DFT results

At the HSE level, interstitial Ru in amorphous ZrO2 (mean over sites) (remark: this method missed its lab check; a learned potential made the glass) shows a vertical trap level above the valence band edge for q = +4 → +3 of 2.70 eV, a vertical trap depth below the conduction band edge for q = +4 → +3 of 2.51 eV, a vertical trap level above the valence band edge for q = +3 → +4 of 0.51 eV, a vertical trap depth below the conduction band edge for q = +3 → +4 of 4.70 eV, a vertical trap level above the valence band edge for q = +3 → +2 of 3.27 eV and a vertical trap depth below the conduction band edge for q = +3 → +2 of 1.94 eV.